Simulation summary

rhombohedral Lu2SbTe [R3m, no. 160] | optB88-vdW | unit cell volume (hexagonal axes) 341.5 Å³ | number of formula units Z 3
Bi4SeTe5 [C2/m] | r²SCAN+D4 | unit cell volume 687.6 Å³ | number of atoms in the cell 20
monoclinic MgZnCdSSe2 [Cc, no. 9] | HSE06 | unit cell volume (24 atoms) 596.2 Å³
Ga2Sc3InN6 [P1] | r2SCAN | unit cell volume 163.6 Å³ | number of atoms in the cell 12
trigonal La6Ge2VS14 [P3, no. 143] | r2SCAN | unit cell volume (Z = 1) 544.4 Å³
orthorhombic CeSCl [Pbca, no. 61] | HSE06+D3 | unit cell volume (24 atoms) 625.4 Å³
tetragonal TaRu3In2 [P4/mmm, no. 123] | MS-B86bl | unit cell volume (Z = 1) 96.93 Å³
monoclinic ordered MoS1.5Se0.5 [Pm, no. 6] | rev-vdW-DF2 | unit cell volume (6 atoms) 114.8 Å³ | volume per atom 19.13 Å³
monoclinic BiSbS3 [Cm, no. 8] | PBE+D3(BJ) | unit cell volume 484.0 Å³ | number of formula units Z 4 | volume per atom 24.20 Å³
monoclinic Pb(BF4)F [Cm, no. 8] | r2SCAN | unit cell volume 196.8 Å³ | number of atoms in the cell 14
n-butane (C4H10) | rVV10 | unit cell volume (28 atoms) 209.0 Å³
VAu [P4/mmm] | PBEsol | unit cell volume 29.68 Å³ | number of atoms in the cell 2
tetragonal CuInGeS4 [I-4, no. 82] | PBE | unit cell volume (Z = 2) 324.1 Å³ | volume per atom 23.15 Å³
hexagonal WAs [P63mc, no. 186] | PBE | unit cell volume 70.19 Å³ | number of atoms in the cell 4
MoW [P4/mmm] | PBE | unit cell volume (2 atoms) 32.44 Å³
tetragonal La7Fe2Zn [P4/mbm, no. 127] | PBE | unit cell volume (20 atoms) 571.6 Å³
monoclinic Cd2HgZn2S5 [Cm, no. 8] | PBEsol | unit cell volume 450.3 Å³ | number of formula units Z 2 | volume per atom 22.52 Å³
rhombohedral PbSb2SnO6 [R3, no. 146] | r2SCAN | unit cell volume (hexagonal axes) 567.4 Å³ | number of atoms in the cell 30
monoclinic C8H2Cu2N12O [C2/c, no. 15] | r²SCAN+rVV10 | unit cell volume 1258 Å³ | number of atoms in the cell 100
monoclinic La4Y2C3Se3 [C2/m, no. 12] | HSE06 | unit cell volume (24 atoms) 555.5 Å³
AuCl [Ibam] | r²SCAN+rVV10 | unit cell volume (32 atoms) 779.8 Å³
NaMo8Sb [P4/nmm] | r²SCAN+rVV10 | unit cell volume 350.6 Å³ | number of formula units Z 2
ErZnAsO [P4/nmm] | r²SCAN+rVV10 | unit cell volume (Z = 2) 132.2 Å³
ScInAl2O6 [P-3m1] | rMS-RPBEl | unit cell volume 109.5 Å³ | number of formula units Z 1
Sr3CaSO3 [Pm-3m] | MACE-MPA-0 (machine-learned potential) | unit cell volume (Z = 1) 158.5 Å³
tetragonal Sc2GaN3 [I4/mmm, no. 139] | PET-OMat-S (machine-learned potential) | unit cell volume (12 atoms) 132.9 Å³
rhombohedral Ba4SbO6 [R-3c, no. 167] | HSE12s+SOC | unit cell volume (hexagonal axes) 1221 Å³ | number of atoms in the cell 66 | volume per atom 18.51 Å³
rhombohedral Cu2Bi3I2 [R-3m, no. 166] | r²SCAN+rVV10 | unit cell volume (hexagonal axes, 21 atoms) 652.7 Å³ | volume per atom 31.08 Å³
RbSnH2 [C2] | N12-SX | unit cell volume (Z = 4) 467.4 Å³
hexagonal ScCo3B2 [P6/mmm, no. 191] | HSE03 (remark: doubtful: it relaxed to a cell whose proportions differ from the given one's by over 8%) | unit cell volume (Z = 1) 59.59 Å³ | volume per atom 9.932 Å³
GeV4C4Sn [Imm2] | MACE-MPA-0 (machine-learned potential) | unit cell volume (20 atoms) 280.9 Å³
IrO2 [Pa-3] | PBEsol | unit cell volume (12 atoms) 114.7 Å³